[r2SCAN] EuMgGa3 intermetallic (#119): ε″ (interband, 0.5 eV) = 42, ε″ (interband, 0.75 eV) = 45, ε″ (interband, 1 eV) = 31, ε″ (interband, 1.25 eV) = 27, ε″ (interband, 1.5 eV) = 23, ε″ (interband, 2 eV) = 23
[r2SCAN+rVV10 shifted to the HSE06 gap] Li2BeSiTe4 (I-4): computed energy difference ΔE (absorption onset minus band gap) = 0.72 eV, direct absorption onset at α = 10 μm⁻¹ = 2.98 eV, α at 589 nm (direct transitions only) = 0.00 per μm, ideal PCE at 0.5 μm absorber thickness (direct transitions only) = 4.7 %